Computed values

SnCu8Sr15O24 (P1, no. 1) by r²SCAN+U → net moment 0.00 μB/formula unit
Li12Mn4SO11 (Amm2) by r²SCAN (remark: not the ground state) → net moment 16.00 μB/formula unit